Formula, Symmetry, Case, Method, Remark, Result
anhydrite (CaSO4), -, Cu_i defect, r²SCAN with HSE06 band edges, further charges may be stable, zero-phonon line (ZPL) for hole capture at q = -1 5.04 eV; Franck–Condon relaxation energy on hole trapping by the -1 charge state 1.90 eV; average phonon energy ⟨ħω⟩ for hole trapping at a defect of charge -1 50 meV; classical nonradiative hole-trapping barrier (defect charge -1 before capture) 1.30 eV; vertical emission energy for radiative hole capture by the -1 state 3.14 eV; full width at half maximum of the emission band at 300 K for hole capture at charge -1 0.84 eV
BiB2O4F, "P3_2, No. 145", "Be_B defect, 3a position with (x, y, z) = (0.02, 0.4, 0.45)", r²SCAN with HSE06 band edges, further charges may be stable, "no-phonon line energy for electron trapping by the defect in charge state 0 4.70 eV; lattice reorganization energy λ (e⁻ capture, initial q = 0) 1.37 eV; average phonon energy ⟨ħω⟩ for electron trapping at a defect of charge 0 63 meV; S (Huang–Rhys, lower bound) for e⁻ capture at q = 0 21.7; classical NMP barrier (e⁻ capture, initial charge state 0) 2.02 eV; emission maximum assuming radiative electron capture by a center of charge 0 3.33 eV"
ZnGaON, Pca21, N vacancy, r²SCAN with HSE06 band edges, further charges may be stable, "no-phonon line energy for electron trapping by the defect in charge state +3 1.95 eV; lattice reorganization energy λ (e⁻ capture, initial q = +3) 0.91 eV; average phonon energy ⟨ħω⟩ for electron trapping at a defect of charge +3 35 meV; S (Huang–Rhys, lower bound) for e⁻ capture at q = +3 26.5; classical NMP barrier (e⁻ capture, initial charge state +3) 0.29 eV; emission maximum assuming radiative electron capture by a center of charge +3 1.04 eV"
beta-Si3N4, -, As_i defect, HSE06 hybrid DFT, further charges may be stable, "no-phonon line energy for electron trapping by the defect in charge state +1 3.02 eV; average phonon energy ⟨ħω⟩ for electron trapping at a defect of charge +1 66 meV; spectral width of the emission at T = 300 K (e⁻ capture, initial q = +1) 0.73 eV"
M'-TaYO4, -, Va_Y defect, r²SCAN with HSE06 band edges, -, "no-phonon line energy for electron trapping by the defect in charge state -2 4.03 eV; lattice reorganization energy λ (e⁻ capture, initial q = -2) 1.48 eV; average phonon energy ⟨ħω⟩ for electron trapping at a defect of charge -2 58 meV; S (Huang–Rhys, lower bound) for e⁻ capture at q = -2 25.5; classical NMP barrier (e⁻ capture, initial charge state -2) 1.10 eV; emission maximum assuming radiative electron capture by a center of charge -2 2.55 eV"
Y3AlO6, Cmc21, Mg on Al's site, r²SCAN with HSE06 band edges, further charges may be stable, "no-phonon line energy for electron trapping by the defect in charge state 0 4.98 eV; lattice reorganization energy λ (e⁻ capture, initial q = 0) 1.59 eV; average phonon energy ⟨ħω⟩ for electron trapping at a defect of charge 0 54 meV; S (Huang–Rhys, lower bound) for e⁻ capture at q = 0 29.3; classical NMP barrier (e⁻ capture, initial charge state 0) 1.81 eV; emission maximum assuming radiative electron capture by a center of charge 0 3.39 eV"
ZnCd2S3, "Imm2, No. 44", Va_Zn defect, r²SCAN with HSE06 band edges, further charges may be stable, "no-phonon line energy for electron trapping by the defect in charge state -1 1.19 eV; lattice reorganization energy λ (e⁻ capture, initial q = -1) 0.51 eV; average phonon energy ⟨ħω⟩ for electron trapping at a defect of charge -1 19 meV; S (Huang–Rhys, lower bound) for e⁻ capture at q = -1 26.1; classical NMP barrier (e⁻ capture, initial charge state -1) 0.23 eV; emission maximum assuming radiative electron capture by a center of charge -1 0.68 eV"
Li3NbO4, I-43m, W on Nb's site, HSE06 hybrid DFT, -, "zero-phonon line (ZPL) for hole capture at q = 0 4.33 eV; Franck–Condon relaxation energy on hole trapping by the 0 charge state 1.22 eV; average phonon energy ⟨ħω⟩ for hole trapping at a defect of charge 0 83 meV; HR factor S, lower limit (h⁺ capture, charge state 0) 14.6; classical nonradiative hole-trapping barrier (defect charge 0 before capture) 1.98 eV; vertical emission energy for radiative hole capture by the 0 state 3.11 eV"